{"compound": "barium ditelluride", "space_group": "No. 140", "system": "bromine substituting for tellurium", "method": "r2SCAN+rVV10 with HSE06 band edges", "transition level above valence band (+1/0) [eV]": 0.01, "transition level below conduction band (+1/0) [eV]": 1.11, "transition level above valence band (0/-1) [eV]": 0.27, "transition level below conduction band (0/-1) [eV]": 0.85}
{"compound": "Ge5Se4Te", "space_group": "No. 139", "method": "PET-OMat-S (machine-learned potential)", "volume [Å³/atom]": 23.7}
{"compound": "Hf2TiIr3", "space_group": "No. 71", "method": "r2SCAN", "permittivity at 633 nm (ε1)": 11, "permittivity at 633 nm (ε2)": 21}
{"compound": "KRbNaBiF6", "space_group": "No. 216", "method": "PBEsol+D3(BJ)-ATM", "remark": "without LO-TO splitting", "top optical phonon [cm-1]": 491}
{"compound": "B19 VPt", "space_group": "Pmma", "system": "at 300 K", "method": "r2SCAN", "median free path (heat carriers) [nm]": 39, "median speed (heat carriers) [km/s]": 2.5, "median lifetime (heat carriers) [ps]": 16}
{"compound": "FePtPd14", "space_group": "No. 38", "method": "HSE06", "remark": "doubtful: it includes the strain energy of another functional's geometry", "energy of formation [eV/atom]": -0.14}
{"compound": "MgBeS2", "space_group": "No. 122", "system": "electron carriers", "method": "HSE06 with spin–orbit coupling", "highest power factor over relaxation time (300 K) [×10¹⁰ W/(m K² s)]": 3.7, "highest power factor over relaxation time (600 K) [×10¹⁰ W/(m K² s)]": 15, "highest power factor over relaxation time (900 K) [×10¹⁰ W/(m K² s)]": 30}
{"compound": "CdZnTe2", "space_group": "No. 156", "method": "r2SCAN", "powder d [pm/V]": 34.1, "largest d with pump and harmonic polarised alike [pm/V]": 78.2, "Miller ratio [pm/V]": 0.123}